Calculated properties

We ran RPBE on RuLaSr2O6 (R-3, #148) (remark: not the ground state) and found that its unit-cell volume (hexagonal axes) is 464.9 Å³, its number of atoms in the cell is 30 and its volume per atom is 15.50 Å³.